First-principles data

Compound, Symmetry, Case, Functional, Result
monoclinic CuNbO3 (11-1) surface, No. 12, -, r2SCAN+rVV10, surface energy 0.9 J/m²
Al2Ge2O7, C2/c, Al on Ge's site, r2SCAN with HSE06 band edges, unpaired electrons (charge +1) 0.00; unpaired electrons (charge 0) 1; unpaired electrons (charge -1) 0.00